CaZrBi [P4/nmm] was studied in r2SCAN+rVV10, where its reflectance at a wavelength of 450 nm equals 41 %, its reflectance at a wavelength of 550 nm equals 36 %, its reflectance at a wavelength of 633 nm equals 38 % and its reflectance at a wavelength of 650 nm equals 43 %.

Within Boltzmann equation in the hybrid HSE06, Pr2CuFeO6 [P2_1/c] is found to have an off-diagonal fraction κ_OD/κ_L at 300 K from phonon Boltzmann transport at the HSE06 level of 8.99 % and a HSE06-BTE average phonon linewidth normalized by frequency at 300 K of 2.49 %.

SrCaLa2In4 [R-3m] was studied in DFT (r2SCAN), where its DOS at E_F equals 0.60 per eV per atom.

Within SevenNet-0 (machine-learned potential), Pt4Pd3Si [I4/mmm] is found to have a lowest zone-center optical phonon frequency (negative if imaginary) of -122.4 1/cm.

Within hybrid DFT (HSE06), Al_Hf in CsAgHfTe3 [P2_1/m] is found to have a (1-/0) acceptor level above the valence band of 0.03 eV and a (1-/0) acceptor level below the conduction band of 0.74 eV.

Fe2CoNi2Pt [P4/mmm] was studied in DFT (r2SCAN), where its G equals 94 GPa and its modulus of elasticity equals 244 GPa.

Within DFT (r2SCAN), CaLa2Co4Ga2 [C2/m] is found to have an elastic tensor component C46 of 2.5 GPa.

Hf2CuSi2 [C2/m] was studied in DFT (r2SCAN), where its mean net atomic charge of Hf from Bader analysis equals 1.42 e, its mean net atomic charge of Cu from Bader analysis equals -0.69 e and its mean net atomic charge of Si from Bader analysis equals -1.08 e.

Within DFT (r2SCAN), BaMgAgAl [R3m] is found to have a magnitude of C_Q(Mg) of 14.0 MHz, a frequency of the uppermost Mg NQR line of 4.19 MHz, a V_zz at the Ag nucleus of 13.6 ×10²¹ V/m², an asymmetry parameter of the electric field gradient at Ag of 0.00, a V_zz at the Al nucleus of 0.77 ×10²¹ V/m² and an asymmetry parameter of the electric field gradient at Al of 0.00.

Within DFT (r2SCAN), SrNiCuIn [R3m] is found to have an ε_2^inter(3 eV) of 5.9 and an ε_2^inter(5 eV) of 3.6.

PbAl2Se2S2 [Cccm] was studied in r2SCAN shifted to the HSE06 gap + SOC, where its calculated absorption edge offset above E_g equals 0.14 eV, its direct absorption edge (α = 10 μm⁻¹) equals 2.81 eV, its absorption coefficient at 589 nm from direct transitions equals 0.00 per μm and its ideal solar cell efficiency for a 0.5 μm thick absorber with direct absorption only equals 11.4 %.

Within DFT (r2SCAN), NbCoB [P-62m] is found to have a cell volume per atom of 11.0 Å3/atom.

Within DFT (r2SCAN), Sc6Ga2Al [Immm] is found to have a worst-axis ρ_0λ of 83.9 ×10⁻¹⁶ Ω m².

NaRaSb [P-62m] was studied in r2SCAN+rVV10, where its electron effective mass equals 0.27 m0.

Within DFT (r2SCAN), Nb4CoNi [P4/mcc] is found to have a ΔE_f of -0.13 eV atom⁻¹.

Mg5AgAu2 [Pbam] was studied in DFT (r2SCAN), where its absorption cross section per unit volume of a small sphere in water from 400 to 700 nm equals 13 μm²/μm³ and its absorption cross section per unit volume of a small sphere in water from 700 to 1350 nm equals 1.5 μm²/μm³.